Re2Si3 [#139]
functional: DFT-r2SCAN
net spin moment: 0.00 Bohr magnetons per atom